Calculated properties

At the r2SCAN+U level, rhombohedral RhCoAc2O6 in R-3 shows a unit cell volume (hexagonal axes) of 385.5 Å³ and a number of atoms in the cell of 30.

According to r2SCAN, cubic perovskite NbKO3 has a cell volume V of 63.84 Å³ and a number of atoms in the cell of 5.

At the PBE level, cubic GaLi2Ge in Fm-3m shows a unit-cell volume (Z = 4) of 248.2 Å³.

According to MACE-MPA-0 (machine-learned potential), hexagonal LaP in P6_3/mmc has a volume of the conventional unit cell of 113.3 Å³ and a number of atoms in the cell of 4.

According to r2SCAN+D3(BJ)-ATM, trigonal Ga4NP2Sb in P3m1 has a unit cell volume of 157.1 Å³ and a number of atoms in the cell of 8.

According to r2SCAN+U, tetragonal CrBe19O20 in P4_2/mmc has a unit cell volume of 564.0 Å³ and a number of atoms in the cell of 80.

According to r2SCAN, monoclinic Ba2CdB2O6 in C2/m has a volume of the conventional unit cell (Z = 2) of 298.3 Å³.

According to rev-vdW-DF2, PbHgBr4 in C2/m has a cell volume V (Z = 2) of 392.4 Å³.

At the PBEsol level, Ag8SF6 in R-3 shows a unit cell volume (hexagonal axes) of 698.1 Å³ and a number of atoms in the cell of 45.

At the r2SCAN level, monoclinic ZrTe4 in P2_1/m shows a unit-cell volume (Z = 2) of 358.1 Å³ and a volume per atom of 35.81 Å³.

At the PBEsol level, rhombohedral ZnSiO3 in R3c shows a unit-cell volume (hexagonal axes) of 253.1 Å³ and a number of formula units Z of 6.

At the MS2 level, trigonal S in P3_121 shows a volume of the unit cell of 90.46 Å³ and a number of atoms in the cell of 3.

At the rigid-ion Morse (force field) level, hexagonal BaGeSi3O9 in P-6c2 shows a volume of the conventional unit cell of 374.1 Å³ and a number of formula units Z of 2.

At the r2SCAN+D3(BJ) level, trigonal SnZnN2 in P3m1 shows a volume of the conventional unit cell (Z = 1) of 53.99 Å³ and a volume per atom of 13.50 Å³.

According to PBE, delta-V2O5 has a volume of the unit cell of 297.1 Å³ and a number of formula units Z of 4.

At the r2SCAN level, LaIr2GaSi in I4mm shows a unit cell volume (10 atoms) of 182.5 Å³.

At the PBEsol level, Fe3GaSn2 in P6/mmm shows a unit cell volume of 97.77 Å³ and a number of formula units Z of 1.

At the PET-OMAD-S (machine-learned potential) level, tetragonal GaInCdTe4 in I-4 shows a unit cell volume of 456.3 Å³ and a number of formula units Z of 2.

At the PBEsol level, hexagonal Ga3Y5 in P6_3/mcm shows a volume of the conventional unit cell of 404.3 Å³ and a number of formula units Z of 2.

According to HSE06, tetragonal CaSiP2 in I-42d has a cell volume V (Z = 4) of 346.2 Å³ and a volume per atom of 21.64 Å³.

According to r2SCAN+D3(BJ), monoclinic V2CP2 in C2/m has a unit cell volume of 113.2 Å³ and a number of formula units Z of 2.

At the LDA level, cubic Ti2CaBaO6 in Fm-3m shows a unit cell volume of 469.6 Å³ and a number of atoms in the cell of 40.

According to r2SCAN, tetragonal Zn2BaGe2 in I4/mmm has a unit-cell volume (Z = 2) of 216.1 Å³.

According to PET-OMat-S (machine-learned potential), tetragonal Ru8Ir in I4/mmm has a unit cell volume (Z = 2) of 249.9 Å³.